Computed values

Calculations on In in place of Si at the interface of β-Si3N4 on Si(111) (1.95×10¹⁴ per cm²) with r²SCAN (remark: energies inside the insulator are largely the cost of charging the slab; an idealized interface; this method failed its lab check) yield an energy change on moving the impurity from the main interface site to a substitutional site in the silicon interior of 0.84 eV, a substitutional dopant energy in the sixth silicon atomic layer from the interface, referenced to the primary interface site of 0.73 eV, an energy change on moving the impurity from the main interface site to a substitutional site in the third atomic layer of Si of 0.29 eV, a site energy when replacing a host atom in the second silicon atomic layer, with the main interface site taken as zero of 0.75 eV, a relative energy when substituting for Si in the first Si atomic layer (main interface site = 0) of 0.00 eV and an E_bulk − E_interface for a substitutional dopant on the Si site of β-Si3N4, with E_interface taken at the main interface site of 4.84 eV.

Calculations on Sb substituting for Ge or Si at the Si0.75Ge0.25/Si(110) heterointerface (1.19×10¹⁴ per cm²) with HSE06 (remark: the alloy is an ordered stand-in) yield an energy change on moving the impurity from the main interface site to a substitutional site in the silicon interior of 0.01 eV, a relative energy when substituting for Si in the first Si atomic layer (main interface site = 0) of 0.01 eV, an energy with respect to the main interfacial site when replacing germanium in the first atomic layer of Si0.75Ge0.25 of 0.00 eV and an energy difference ΔE (Ge site in the bulk-like region of Si0.75Ge0.25 minus main interfacial site) of 0.00 eV.

Calculations on hydrogen interstitial at the interface between ZrB2(0001) and GaN(0001) (2.85×10¹⁴ per cm²) with r²SCAN (remark: a lone dopant may differ; an idealized interface; this method failed its lab check on Si and Ge) yield an energy of an interstitial in bulk GaN relative to the main interface site of 3.12 eV, an E_rel of the interface interstitial vs. the main interface site of 0.00 eV and an energy of an interstitial in bulk ZrB2 relative to the main interface site of 1.85 eV.

With r²SCAN, we obtain for Al(001)/GaAs(001) interface with As termination and Si on the Ga site (1.56×10¹⁴ per cm²) (remark: an idealized interface; this method failed its lab check on Si and Ge) an energy difference ΔE (Ga site in the bulk-like region of GaAs minus main interfacial site) of 0.74 eV, a ΔE (replacing Ga in GaAs atomic layer 6, with respect to the main interface site) of 0.51 eV, an energy to move the impurity from the main interface site to the Ga site in the fourth atomic layer of GaAs of 0.28 eV and a site energy when replacing gallium in the second atomic layer of GaAs, with the main interface site taken as zero of 0.00 eV.

With r²SCAN, we obtain for carbon replacing silicon at the interface between Er3Si5(11-21) and Si(001) (1.69×10¹⁴ per cm²) (remark: another sort of site lies lower; a nearly equal site gives another shift; an idealized interface; this method failed its lab check) an energy of an interstitial in bulk Er3Si5 relative to the main interface site of 0.37 eV and an energy difference ΔE (Si site in the bulk-like region of Er3Si5 minus main interfacial site) of 0.79 eV.

With HSE06, we obtain for P occupying the Si site at the SiO2/Si(110) boundary, graded model (1.59×10¹⁴ per cm²) (remark: a nearly equal site gives another shift; energies inside the oxide are probably several eV too high; an idealized interface; this method failed its lab check) an energy change on moving the impurity from the main interface site to a substitutional site in the silicon interior of 0.00 eV, a site energy when replacing a host atom in the second silicon atomic layer, with the main interface site taken as zero of 0.00 eV and an energy difference ΔE (Si site in the bulk-like region of SiO2 minus main interfacial site) of 4.67 eV.

Calculations on interstitial Cl at the In0.5Al0.5As/InP(001) interface (1.43×10¹⁴ per cm²) with HSE06 (remark: a nearly equal site gives another shift) yield an energy of an interstitial in bulk InP relative to the main interface site of 0.75 eV, an E_rel of the interface interstitial vs. the main interface site of 0.00 eV and an energy of an interstitial in bulk In0.5Al0.5As relative to the main interface site of -0.10 eV.

With r²SCAN, we obtain for Te occupying the Si site at the SiO2/Si(111) boundary, abrupt model (1.95×10¹⁴ per cm²) (remark: another sort of site lies lower; energies inside the oxide are probably several eV too high; a lone dopant may differ; an idealized interface; this method failed its lab check) an energy difference ΔE (Si site in the bulk-like region of SiO2 minus main interfacial site) of 5.69 eV and an energy difference ΔE (O site in the bulk-like region of SiO2 minus main interfacial site) of -0.47 eV.